Computed values

ZrFeOF5 (Pmc2_1) by PBE -> magnetic moment 0.00 μB per formula unit